Crystal	Space group	Theory	Result
tetragonal CdGeO2	P4/nmm	r2SCAN+rVV10	unit cell volume (8 atoms) 114.2 Å³; volume per atom 14.28 Å³
hexagonal HfSn2	P6/mmm	r2SCAN+rVV10	unit cell volume (3 atoms) 68.49 Å³; volume per atom 22.83 Å³
triclinic C8H18BrNO2SZn	P-1	r2SCAN+rVV10	unit cell volume 668.2 Å³; number of formula units Z 2
tetragonal Pd5Sn2	P4/mmm	optB86b-vdW	unit cell volume (Z = 1) 121.4 Å³
NaLaSe2	R-3m	r2SCAN	unit cell volume (hexagonal axes, 12 atoms) 343.1 Å³
monoclinic La5TaNbO12	C2	PBEsol	unit cell volume 579.3 Å³; number of formula units Z 2; volume per atom 15.24 Å³
orthorhombic ScCoSi	Pnma	LDA	unit cell volume (12 atoms) 165.4 Å³
chalcopyrite CdSnP2	I-42d	r2SCAN	unit cell volume (16 atoms) 408.3 Å³
tetragonal PtAgCu2	P4/mmm	PET-OMAD-S (machine-learned potential)	unit cell volume 54.12 Å³; number of formula units Z 1; volume per atom 13.53 Å³
tetragonal Ni2MnGa	I4/mmm	r2SCAN+rVV10	unit cell volume (Z = 2) 94.80 Å³
cubic Nb3W5	Im-3m	HSE06	unit cell volume (Z = 2) 262.4 Å³
orthorhombic Hf2NbN3	Immm	SevenNet-l3i5 (machine-learned potential)	unit cell volume (12 atoms) 137.8 Å³
monoclinic MgCuZn2O4	Cm	PBEsol	unit cell volume (Z = 2) 187.8 Å³; volume per atom 11.74 Å³
orthorhombic LaSc3InN5	Imm2	r2SCAN	unit cell volume (20 atoms) 264.3 Å³
cubic Mg7Ga	Fm-3m	PET-MAD-S 1.6 (machine-learned potential)	unit cell volume (Z = 4) 695.7 Å³
triclinic Li2AcAlTeSe2S	P1	r2SCAN	unit cell volume (Z = 1) 197.3 Å³